First-principles data

NiSi (P63/mmc) / LDA (remark: doubtful: it includes the strain energy of another functional's geometry) / structural energy difference relative to the Pnma form 546.9 meV atom⁻¹